Simulation summary

formula	space group	system	theory	remark	result
BaGeSiS4	P21/m	P on Si's site	r²SCAN+rVV10 with HSE06 band edges	-	luminescence band width at 300 K for capture of an electron by the defect with charge 0 0.54 eV
CaY2O4	Cmcm	interstitial O	r²SCAN with HSE06 band edges	-	free-to-bound emission linewidth at 300 K (hole capture in charge state -2) 0.66 eV
Tm3B5O12	No. 53	Be_B defect, site multiplicity 8, Wyckoff letter i, coordinates 0.2, 0.47, 0.15	r²SCAN with HSE06 band edges	further charges may be stable	luminescence band width at 300 K for capture of an electron by the defect with charge 0 0.81 eV
YCuOSe	No. 129	V_Se defect	r²SCAN with HSE06 band edges	-	free-to-bound emission linewidth at 300 K (hole capture in charge state -1) 0.38 eV
MgCoBO4	No. 62	Pr_Mg defect	r²SCAN with HSE06 band edges	-	free-to-bound emission linewidth at 300 K (hole capture in charge state 0) 0.46 eV
Ba3Sn2O7	I4/mmm	K on Ba's site, site 4e at 0 0 0.19	r²SCAN with HSE06 band edges	further charges may be stable	luminescence band width at 300 K for capture of an electron by the defect with charge 0 0.55 eV
Hf2ON2	P1	C on N's site, site 1a at 0.5 0.26 0.03	r²SCAN with HSE06 band edges	further charges may be stable	luminescence band width at 300 K for capture of an electron by the defect with charge 0 0.53 eV
wurtzite AlN	P63mc	As on N's site	r²SCAN with HSE06 band edges	-	luminescence band width at 300 K for capture of an electron by the defect with charge +1 0.54 eV